KCa4(BO3)3 (Ama2)
functional: r²SCAN
unit-cell volume (68 atoms): 792.2 Å³
volume per atom: 11.65 Å³

RuSi<sub>2</sub> (Fm-3m, No. 225)
functional: PBEsol
conventional cell volume (12 atoms): 178.4 Å³

Ag<sub>16</sub>Mg<sub>7</sub>SnGe<sub>8</sub>Se<sub>32</sub> (P1, No. 1)
functional: HSEsol
unit-cell volume: 1612 Å³
number of atoms in the cell: 64
volume per atom: 25.18 Å³

anatase iridium(IV) oxide (I4<sub>1</sub>/amd, No. 141)
functional: r²SCAN
unit cell volume (12 atoms): 144.6 Å³

Y<sub>2</sub>Ti<sub>2</sub>O<sub>5</sub>Se<sub>2</sub> (I4/mmm, No. 139)
functional: r²SCAN
unit-cell volume: 347.8 Å³
number of atoms in the cell: 22

wurtzite gallium monoarsenide
functional: GFN1-xTB (tight binding)
unit cell volume (Z = 2): 96.28 Å³

MgAgZnAl (F-43m, No. 216)
functional: r²SCAN
unit cell volume: 264.2 Å³
number of formula units Z: 4

ZrHf<sub>4</sub>Co (P4/mmm, No. 123)
functional: PBEsol
volume of the conventional unit cell (6 atoms): 116.0 Å³

rhodium aluminide (RhAl) (P2<sub>1</sub>3, No. 198)
functional: r²SCAN
unit cell volume: 109.8 Å³
number of atoms in the cell: 8
volume per atom: 13.73 Å³

WRhIr<sub>2</sub> (Amm2, No. 38)
functional: r²SCAN
cell volume V: 229.0 Å³
number of formula units Z: 4

Na<sub>2</sub>CdSe<sub>2</sub> (Ibam, No. 72)
functional: HSE06
unit cell volume (Z = 4): 535.2 Å³
volume per atom: 26.76 Å³

samarium sesquitelluride (Sm<sub>2</sub>Te<sub>3</sub>) (Pnma, No. 62)
functional: HSE06+D3
unit cell volume (Z = 4): 595.2 Å³